crystal; space group; theory; result
Ba2InZrO6; Fm-3m, No. 225; r²SCAN; local magnetic moment on O 0.17 μB
CsPbCo2Br8; R-3, No. 148; r²SCAN+U+rVV10; "local magnetic moment on Pb -0.08 μB; local magnetic moment on Co 2.55 μB"
PbIn2UBr8; P-1, No. 2; r²SCAN+U; local magnetic moment on U 1.97 μB
TiNiRh4Zn2; P4/mmm, No. 123; r²SCAN; "local magnetic moment on Ti -0.16 μB; local magnetic moment on Ni 1.18 μB; local magnetic moment on Rh 0.37 μB"
RbCeCr2O8; C2/m; r²SCAN+U; "local magnetic moment on Ce 0.88 μB; local magnetic moment on Cr 0.04 μB"
BaFePuO6; P-31c, No. 163; r²SCAN+U; "local magnetic moment on Fe 3.96 μB; local magnetic moment on Pu 1.21 μB; local magnetic moment on O 0.05 μB"
Mn5Sb4; I4/m, No. 87; r²SCAN; local magnetic moment on Sb -0.14 μB
LiMnFeF6; P321, No. 150; r²SCAN+U; local magnetic moment on Mn 4.21 μB
Hf3TiFe8; R3m, No. 160; r²SCAN; local magnetic moment on Ti -1.17 μB
Ag3SnI2F6; C2/m, No. 12; r²SCAN; local magnetic moment on I 0.08 μB
K3AmF7; Cm, No. 8; r²SCAN; local magnetic moment on Am 4.53 μB
tetragonal Sr2FeReO6; -; r²SCAN; "local magnetic moment on Fe 3.73 μB; local magnetic moment on Re -0.68 μB"
K4NaNp3O8; R-3m; r²SCAN+U; local magnetic moment on Np 2.90 μB
LiPu3Br8; R-3m, No. 166; r²SCAN+rVV10; local magnetic moment on Pu 5.28 μB
KMgNpCl6; P-31c; r²SCAN+U; local magnetic moment on Np 3.71 μB
Ca2Mg2Ni15; R-3m, No. 166; r²SCAN; local magnetic moment on Ca -0.05 μB